La₈P₃STe₃ in R3̄m was studied in r2SCAN+rVV10, where its shear modulus equals 34.5 GPa, its Young's modulus equals 87.5 GPa, its Poisson ratio equals 0.27, its density equals 5.68 g/cm³, its hydrostatic bulk modulus equals 63.1 GPa and its universal anisotropy index equals 1.6. Pd₂SSeTe₂ in Pm was studied in PET-OMat-S (machine-learned potential), where its bulk modulus equals 53 GPa. AgCrS₄Ti in P1 was studied in r2SCAN, where its energy above hull equals 18 meV/atom, its cohesive energy equals 4.31 eV/atom and its density equals 4.07 g/cm³. Ba₂SbTe₅Zn in Cmc2₁ was studied in r2SCAN+rVV10, where its shear modulus equals 14.0 GPa, its Young's modulus equals 36.7 GPa, its Poisson ratio equals 0.31, its density equals 5.79 g/cm³, its hydrostatic bulk modulus equals 30.2 GPa and its universal anisotropy index equals 0.55. C8H7CoNO5 in P-1 was studied in r2SCAN+rVV10, where its elastic constant (C44) equals 22.5 GPa, its elastic constant (C55) equals 19.9 GPa, its elastic constant (C66) equals 16.9 GPa, its elastic constant (C14) equals -0.1 GPa, its elastic constant (C15) equals 5.5 GPa and its elastic constant (C16) equals 18.1 GPa. Within PET-OMat-S (machine-learned potential), neutral Heᵢ in AlNiTa₄ in P4/mcc (24-atom supercell, elemental reference states) is found to have a defect formation energy of 15.42 eV. AsMo₂S₂ in P2₁/m was studied in r2SCAN, where its mean Bader basin volume (Mo) equals 13.4 Å³, its mean Bader basin volume (As) equals 20.8 Å³ and its mean Bader basin volume (S) equals 19.4 Å³. Br₅Cs₄Rb in I4/mmm was studied in r2SCAN + SOC, where its valence spin splitting equals 0.00 meV, its valence spin splitting coefficient α equals 0.00 eV Å, its conduction spin splitting equals 0.00 meV and its conduction spin splitting coefficient α equals 0.00 eV Å. Cr2Se3S in P3m1 (at 300 K) was studied in r2SCAN+rVV10, where its lattice thermal conductivity equals 28 W/(m K), its isotopically pure lattice thermal conductivity equals 30 W/(m K), its lattice thermal conductivity in 100 nm grains equals 13 W/(m K), its lattice thermal diffusivity equals 14 mm²/s, its isochoric heat capacity equals 1.94 MJ/(m³ K) and its heat capacity weighted anharmonic linewidth percent of frequency equals 0.62. Ga₂Ir₂Y₃ in Pbcm was studied in r2SCAN, where its states at the Fermi level per eV per atom of its element (Y 4d) equals 0.61, its states at the Fermi level per eV per atom of its element (Ir 5d) equals 0.28, its states at the Fermi level per eV per atom of its element (Ga 4s) equals 0.023 and its states at the Fermi level per eV per atom of its element (Ga 4p) equals 0.43. InSi₂Y₆ in Immm was studied in r2SCAN, where its mean Bader charge (Y) equals 1.10 e, its mean Bader charge (In) equals -2.51 e and its mean Bader charge (Si) equals -2.05 e. NaCa2ScBr8 in P2/m was studied in r2SCAN+rVV10, where its electrons per atom (filled shells, Sc 3d) equals 1.5, its electrons per atom (filled shells, Br 4p) equals 5.6 and its band centre from the valence band top (filled shells, Br 4p) equals -1.32 eV. Al₂HfIr₂Mn₂Ta in P4̄m2 was studied in r2SCAN, where its field gradient Vzz (Ta) equals -1.12 ×10²¹ V/m². Within r2SCAN+rVV10, BrINa in C2/m is found to have a quadrupole coupling size (I) of 2143 MHz, a highest NQR line (I) of 643 MHz, a field gradient Vzz (Br) of 7.60 ×10²¹ V/m², a field gradient's asymmetry (Br) of 0.18, a quadrupole coupling size (Br) of 56.7 MHz and a highest NQR line (Br) of 28.5 MHz. Interstitial Se in SbAs3Se6 in P21/m was studied in r2SCAN+rVV10 with HSE06 band edges, where its transition level above valence band (+2/0) equals 0.52 eV, its transition level below conduction band (+2/0) equals 0.43 eV, its transition level above valence band (0/-2) equals 0.73 eV and its transition level below conduction band (0/-2) equals 0.22 eV. CoCuNiW in F4̄3m (using the WRhCoCu cell parameters) was studied in r2SCAN, where its mean Fermi velocity equals 3.056 10⁵ m/s and its spin polarisation near the Fermi level equals 24.12 %. FeGa₂Ta₃Zr₃ in P6̄2m was studied in r2SCAN, where its plasma frequency equals 4.02 eV, its rms Fermi velocity equals 4.11 ×10⁵ m/s, its resistivity times mean free path equals 13.0 ×10⁻¹⁶ Ω m², its lowest plasma frequency equals 2.13 eV, its highest plasma frequency equals 6.28 eV and its resistivity times mean free path along best axis equals 5.60 ×10⁻¹⁶ Ω m². CsHgHF6 in Cm was studied in r2SCAN, where its field gradient Vzz (Cs) equals 2.14 ×10²¹ V/m², its field gradient's asymmetry (Cs) equals 0.62, its quadrupole coupling size (Cs) equals 0.178 MHz, its highest NQR line (Cs) equals 0.037 MHz, its field gradient Vzz (H) equals 1.80 ×10²¹ V/m² and its field gradient's asymmetry (H) equals 0.05. SmNi2Si2 in I4/mmm was studied in r2SCAN, where its shear modulus equals 77.3 GPa, its Young's modulus equals 196 GPa, its Poisson ratio equals 0.27, its density equals 7.06 g/cm³, its hydrostatic bulk modulus equals 142 GPa and its universal anisotropy index equals 0.20. Al₃Cu₂Mo in P4/mmm was studied in PBEsol, where its energy of formation equals -0.12 eV per atom. Within r2SCAN, K₂O₄SiSr in I4̄2m is found to have a calculated band gap of 3.80 eV. Ba₂CeNaSe₄ in P2/m was studied in r2SCAN+rVV10 shifted to the HSE06 gap, where its refractive index at long wavelengths equals 2.17, its electronic permittivity equals 4.72, its refractive index at 589 nm equals 2.27, its birefringence at long wavelengths equals 0.071, its birefringence at 589 nm equals 0.092 and its onset of direct absorption at 1 per μm equals 3.70 eV. MnNi₄Zn in C2/m was studied in r2SCAN + SOC, where its spin magnetisation equals 0.93 T. Within r2SCAN, K₃NO₃ in I4cm is found to have a highest polar longitudinal frequency of 1255 cm-1.